Simulation summary

At the r²SCAN with HSE06 band edges level, a C dopant on an O site (CO) in Mg₃Nb₆O₁₁ (P3̄m1) (site 3f at 0.5 0 0.5, in the growth that favours it most) (remark: further charges may be stable) shows a midgap formation energy of 2.08 eV.

According to r²SCAN+U, MnVSbO6 (Pbcn) (at 600 K) has an a-axis lattice thermal conductivity of 3.9 W/(m·K), a κph ∥ b of 2.3 W/(m·K) and a κL along c of 5.6 W/(m·K).

At the PET-MAD-S 1.6 (machine-learned potential) level, Ga₄PBi₃ (R3m) shows a V/N of 29.0 Å3/atom.

At the r²SCAN+rVV10 with HSE06 band edges level, P31c Si₃N₄(101̄0) deposited on F4̄3m ZnSe(110) shows a valence band step from the substrate to the film of -1.17 eV and a conduction band step from the substrate to the film of 2.63 eV.

According to r2SCAN, CaAg₂Al₂ (I4/mmm) has a mean Ca Bader volume of 14.9 Å^3, a mean Ag Bader volume of 31.0 Å^3 and a mean Al Bader volume of 13.5 Å^3.

According to PBEsol, Al₂In₂PAs₃ (C2/m) (+1.2% biaxial strain in the (001) plane) has a V/N of 20.0 Å3/atom.

At the r²SCAN+rVV10 level, Li2AgPuBr8 (P-1) shows a valence-band separation Ev1 − Ev2 within the VBM spin channel of 0.42 eV.

According to r2SCAN, Y₂Rh₃IrGa₄ (P4̄m2) has a zz component of the Y electric-field-gradient tensor in its principal axis system of -0.82 ×10²¹ V/m².